DFT (r2SCAN) gives ScTi in Amm2 a μ_0M_s of 0.003 T and a spin polarization of the density of states at the Fermi level of -1 %.

r2SCAN+rVV10 gives CsCeThTe6 in Amm2 a μ_0M_s of 0.017 T and a spin polarization of the density of states at the Fermi level of 75 %.